Simulation summary

At the r2SCAN+rVV10 with HSE06 band edges level, a film of hexagonal MoC (10-11) on rhombohedral RbNdSe2 (0001) (remark: this method failed a lab check: a barrier's change between two metals on one substrate; 4f levels left out) shows an electron barrier of 2.42 eV and a hole barrier of 0.09 eV.

At the r2SCAN with HSE06 band edges level, Pt5Ga3 on AlN(0001) (remark: this method failed its lab check) shows an electron barrier of 3.21 eV and a hole barrier of 2.39 eV.